First-principles data

cubic Mn<sub>2</sub>WN<sub>4</sub> (space group No. 227) by DFT (r2SCAN) → volume of the unit cell 599.2 Å³, number of atoms in the cell 56, volume per atom 10.70 Å³
trigonal AuPd<sub>2</sub>CuSn<sub>2</sub> (space group No. 156) by rMS-RPBEl → unit cell volume (Z = 1) 101.1 Å³
hexagonal Mg<sub>4</sub>Nb<sub>2</sub>Se<sub>9</sub> (space group No. 176) by DFT-PBEsol → unit cell volume (Z = 2) 699.7 Å³
Ti2NbPd (space group Cmmm) by r2SCAN+rVV10 → cell volume V 129.9 Å³, number of formula units Z 2
tetragonal Lu<sub>2</sub>ScAlO<sub>6</sub> (space group No. 123) by DFT-PBE → volume of the unit cell (10 atoms) 113.8 Å³, volume per atom 11.38 Å³
cubic MgIrLi<sub>2</sub> (space group No. 216) by DFT-PBEsol → unit cell volume 233.7 Å³, number of formula units Z 4, volume per atom 14.61 Å³
tetragonal MnPdP (space group No. 129) by MACE-MPA-0 (machine-learned potential) → conventional cell volume 84.75 Å³, number of atoms in the cell 6, volume per atom 14.12 Å³
Fe2GeSi (space group P4/mmm) by PET-OMat-S (machine-learned potential) → cell volume V 44.99 Å³, number of formula units Z 1
cubic Cu<sub>7</sub>Ag (space group No. 225) by r2SCAN-L → unit cell volume 401.3 Å³, number of formula units Z 4
orthorhombic BaCa<sub>2</sub>Sb<sub>2</sub> (space group No. 36) by MACE-MPA-0 (machine-learned potential) → unit cell volume 730.8 Å³, number of atoms in the cell 20
orthorhombic La<sub>12</sub>Pd<sub>5</sub>Sn (space group No. 71) by DFT (r2SCAN) → unit-cell volume (Z = 2) 1112 Å³
monoclinic Cs<sub>7</sub>Ni<sub>4</sub>F<sub>15</sub> (space group No. 14) by r2SCAN+U → volume of the conventional unit cell (Z = 2) 980.7 Å³